First-principles data

When tantalum niobium carbide (Ta4Nb2C3) (Cm) is calculated with DFT-r2SCAN, the unit-cell volume is 250.2 Å³, the number of formula units Z is 2 and the volume per atom is 13.90 Å³.
We ran SevenNet-0 (machine-learned potential) on KNa5H4F2 (Cm) and found that its cell volume is 349.0 Å³ and its number of formula units Z is 2.
We ran SCAN on molybdenum vanadium nitride (MoVN2) (Pmm2) and found that its unit cell volume (4 atoms) is 37.15 Å³ and its volume per atom is 9.288 Å³.
We ran rev-vdW-DF2 on Ge2SbAlSe5 (P3m1) and found that its cell volume V is 210.6 Å³ and its number of formula units Z is 1.
We ran DFT-HSE06 on NiAs-type BaO (P63/mmc) and found that its unit cell volume is 81.63 Å³, its number of atoms in the cell is 4 and its volume per atom is 20.41 Å³.
We ran r2SCAN+rVV10 on K2HfTe3 (P21/m) and found that its conventional cell volume is 411.4 Å³ and its number of atoms in the cell is 12.
We ran DFT-r2SCAN on strontium calcium oxide (SrCaO2) (P-3m1) and found that its cell volume V is 122.4 Å³ and its number of formula units Z is 2.
When purple plague (AuAl2) (Fm-3m) is calculated with DFT-PBE, the unit cell volume is 226.2 Å³, the number of formula units Z is 4 and the volume per atom is 18.85 Å³.